Calculated properties

- ZrNi2Si2 on β-Ga2O3(100): r2SCAN with HSE06 band edges (remark: this method failed its lab check) barrier height ΦBn 0.14 eV, barrier height ΦBp 4.04 eV
- Pd (100)/PtS2 monolayer contact: r2SCAN+rVV10 with HSE06 band edges (remark: this method failed a lab check: a barrier's change between two contacts, against spectra) barrier height ΦBn 1.222 eV, barrier height ΦBp 1.428 eV
- Ag (001) coating on Mg2SiO4 (100): r2SCAN+rVV10 with HSE06 band edges barrier height ΦBn 3.43 eV
- Zr5Ge3/SiGe (100) Schottky contact: r2SCAN with HSE06 band edges barrier height ΦBn 0.467 eV, barrier height ΦBp 0.568 eV
- amorphous Zn0.8Y0.2O1.1/GaN insulator-semiconductor interface: r2SCAN with hybrid band edges (remark: a learned potential made the glass; this method failed a lab check: barrier for electrons) conduction band offset ΔEc (positive if lower in GaN) -0.121 eV
- amorphous Al0.6B0.4O1.5 on SiGe: r2SCAN with hybrid band edges (remark: a learned potential made the glass; this method failed its lab check) conduction band offset ΔEc (positive if lower in SiGe) 2.544 eV, valence band offset ΔEv (positive if lower in Al0.6B0.4O1.5) 4.90 eV
- Lu (10-10) [P63/mmc] on a MoO3 (100) [Pnma] substrate: r2SCAN+rVV10 with HSE06 band edges (remark: this method failed a lab check: a barrier's change between two metals on one substrate) barrier height ΦBn 0.24 eV, barrier height ΦBp 2.97 eV
- amorphous InYO3/GaN insulator-semiconductor interface: r2SCAN with hybrid band edges (remark: a learned potential made the glass; this method failed a lab check: barrier for electrons) conduction band offset ΔEc (positive if lower in GaN) -0.665 eV
- CoPt (100) [P4/mmm] on a CoSb3 (110) [Im-3] substrate: r2SCAN+rVV10 with HSE06 band edges (remark: this method failed a lab check: a barrier's change between two metals on one substrate) barrier height ΦBn 0.543 eV, barrier height ΦBp 0.251 eV
- Ni2Si/Si (110) Schottky contact, with Ge segregated at the interface: r2SCAN with HSE06 band edges (remark: this method failed its lab check) barrier height ΦBn 0.43 eV, barrier height ΦBp 0.69 eV
- MoSi2 (110) [I4/mmm] on a MoTe2 (0001) [P63/mmc] substrate, coincidence cell 2: r2SCAN+rVV10 with HSE06 band edges (remark: this method failed a lab check: a barrier's change between two metals on one substrate) barrier height ΦBn 0.319 eV, barrier height ΦBp 0.889 eV
- Pb/N-terminated diamond (110) Schottky contact: r2SCAN with HSE06 band edges (remark: this method failed its lab check) barrier height ΦBn 2.07 eV, barrier height ΦBp 3.22 eV
- Re (0001)/SnS monolayer contact: r2SCAN+rVV10 with HSE06 band edges (remark: the sheet didn't stay whole; this method failed a lab check: a barrier's change between two contacts, against spectra) barrier height ΦBn 1.079 eV, barrier height ΦBp 1.059 eV
- TaGe2 (0001) [P6222] on a Mg4Ta2O9 (0001) [P-3c1] substrate: r2SCAN+rVV10 with HSE06 band edges (remark: this method failed a lab check: a barrier's change between two metals on one substrate) barrier height ΦBn 1.73 eV, barrier height ΦBp 4.16 eV
- MoNi4/diamond (100) Schottky contact: r2SCAN with HSE06 band edges (remark: this method failed its lab check) barrier height ΦBn 4.40 eV, barrier height ΦBp 0.90 eV
- Cr2AlC (0001) [P63/mmc] on a LiB3O5 (100) [Pna21] substrate: r2SCAN+rVV10 with HSE06 band edges (remark: this method failed a lab check: a barrier's change between two metals on one substrate) barrier height ΦBn 2.82 eV, barrier height ΦBp 5.60 eV
- TiRh3 on 6H-SiC(0001): r2SCAN with HSE06 band edges (remark: this method failed its lab check) barrier height ΦBn 1.18 eV, barrier height ΦBp 1.73 eV
- VRh3 (110) [Pm-3m] on a GaP (110) [F-43m] substrate: r2SCAN+rVV10 with HSE06 band edges (remark: this method failed a lab check: a barrier's change between two metals on one substrate) barrier height ΦBn 1.69 eV, barrier height ΦBp 0.52 eV
- Lu5Si3/SiGe (100) Schottky contact: r2SCAN with HSE06 band edges barrier height ΦBn 0.217 eV, barrier height ΦBp 0.817 eV
- YSi2 (10-11) [P6/mmm] on a ZnO (11-20) [P63mc] substrate: r2SCAN+rVV10 with HSE06 band edges (remark: this method failed a lab check: a barrier's change between two metals on one substrate) barrier height ΦBn -0.09 eV, barrier height ΦBp 2.61 eV
- Zr (10-10) [P63/mmc] on a CdP2 (010) [Pna21] substrate, coincidence cell 2: r2SCAN+rVV10 with HSE06 band edges (remark: this method failed a lab check: a barrier's change between two metals on one substrate) barrier height ΦBn 0.828 eV, barrier height ΦBp 1.29 eV
- P63/mmc Mg(0001) on Im-3 IrAs3(100): r2SCAN+rVV10 with HSE06 band edges (remark: this method failed a lab check: a barrier's change between two metals on one substrate) barrier height ΦBn 1.04 eV, barrier height ΦBp -0.307 eV
- Ti (0001) [P63/mmc] on an InSe (0001) [R3m] substrate: r2SCAN+rVV10 with HSE06 band edges (remark: this method failed a lab check: a barrier's change between two metals on one substrate) barrier height ΦBn 0.82 eV, barrier height ΦBp 0.30 eV
- MoP (10-10) [P-6m2] on a ZnF2 (100) [P42/mnm] substrate, coincidence cell 4: r2SCAN+rVV10 with HSE06 band edges (remark: this method failed a lab check: a barrier's change between two metals on one substrate) barrier height ΦBn 2.25 eV, barrier height ΦBp 3.91 eV